First-principles data

compound  symmetry  theory  result
rhombohedral Au2Ni3Sn2  No. 166  MACE-MPA-0 (machine-learned potential)  lowest zone-center optical phonon frequency (negative if imaginary) 57.54 cm^-1
NaAg3F6  Amm2  r2SCAN shifted to the HSE06 gap  direct absorption edge (α = 10 μm⁻¹) 0.78 eV; ideal solar cell efficiency for a 0.5 μm thick absorber with direct absorption only 14.4 %
Ba3YbRu2O9  P63/mmc  HSE06 hybrid DFT  calculated Eg (direct) 1.51 eV
monoclinic Mg3HfTi2N6  No. 12  r2SCAN meta-GGA  modulus of rigidity 158 GPa; modulus of elasticity 379 GPa; transverse contraction ratio 0.20; mass per unit volume 5.81 g/cm3; K 208 GPa; A^U 0.35